{"formula": "UIrGa5 intermetallic", "sg": "P4/mmm, No. 123", "xc": "HSE", "unit cell volume (Z = 1) [Å³]": 123.5}
{"formula": "Nb5Pb intermetallic", "sg": "Cmmm, No. 65", "xc": "HSE", "unit cell volume (12 atoms) [Å³]": 223.7}
{"formula": "Y6Au2C", "sg": "P21/c", "xc": "r²SCAN", "unit cell volume (Z = 2) [Å³]": 458.8}
{"formula": "PdNi4", "sg": "I4/m", "xc": "PET-OMat-S (machine-learned potential)", "unit cell volume (Z = 2) [Å³]": 117.6}
{"formula": "BaHf(AsO4)2", "sg": "P-3, No. 147", "xc": "r²SCAN", "unit cell volume [Å³]": 185.9, "number of formula units Z": 1}
{"formula": "BaBrI", "sg": "P-62m, No. 189", "xc": "HSE", "unit cell volume [Å³]": 339.0, "number of formula units Z": 3}
{"formula": "Sc8CSe3S4", "sg": "R-3m, No. 166", "xc": "r²SCAN", "unit cell volume (hexagonal axes, Z = 3) [Å³]": 871.2}
{"formula": "Pd3ZnIn2 intermetallic", "sg": "P-3m1, No. 164", "xc": "GGA-PBEsol", "unit cell volume [Å³]": 96.30, "number of atoms in the cell": 6}
{"formula": "CaBiO2Cl", "sg": "P21/m", "xc": "r²SCAN", "unit cell volume (Z = 2) [Å³]": 198.0}
{"formula": "AgAuGe2Se2S4", "sg": "Cm", "xc": "HSE06+D3(BJ)", "unit cell volume [Å³]": 452.4, "number of atoms in the cell": 20, "volume per atom [Å³]": 22.62}
{"formula": "MoAl12 intermetallic", "sg": "Im-3, No. 204", "xc": "GGA-PBEsol", "unit cell volume [Å³]": 428.9, "number of atoms in the cell": 26}
{"formula": "NaHgP (sodium mercury phosphide)", "sg": "P63mc, No. 186", "xc": "PET-OMAD-S (machine-learned potential)", "unit cell volume [Å³]": 150.7, "number of atoms in the cell": 6}